{"formula": "P63/mmc Nb2AlC(0001) on R-3m GaGeTe(0001)", "xc": "r2SCAN+rVV10", "minimum interfacial distance [Å]": 2.75, "interfacial dipole energy [eV]": 0.604}
{"formula": "LaZn(110) grown on Si3Ge(112) [diamond structure (110)]", "xc": "r2SCAN+rVV10", "minimum interfacial distance [Å]": 2.58, "interfacial dipole energy [eV]": -1.55}
{"formula": "Pm-3m Ni3Ge(111) on P63/mmc MoSe2(0001)", "xc": "r2SCAN+rVV10", "minimum interfacial distance [Å]": 2.43, "interfacial dipole energy [eV]": 0.456}
{"formula": "Cu3Al(100) grown on cadmium bromide (0001) [4H polytype]", "xc": "r2SCAN+rVV10", "minimum interfacial distance [Å]": 3.14, "interfacial dipole energy [eV]": 0.49}
{"formula": "LaRh(010) grown on sodium hydride (100)", "xc": "r2SCAN+rVV10", "minimum interfacial distance [Å]": 2.76, "interfacial dipole energy [eV]": 1.00}
{"formula": "niobium monoxide (100) grown on niobium phosphide (001)", "xc": "r2SCAN+rVV10", "minimum interfacial distance [Å]": 2.28}
{"formula": "yttrium tetraboride (110) grown on aluminum nitride (10-10)", "xc": "r2SCAN+rVV10", "minimum interfacial distance [Å]": 1.53, "interfacial dipole energy [eV]": 0.55}
{"formula": "Fm-3m Au(111) on Pbcn BiVO4(001)", "xc": "r2SCAN+rVV10", "minimum interfacial distance [Å]": 2.35, "interfacial dipole energy [eV]": -0.249}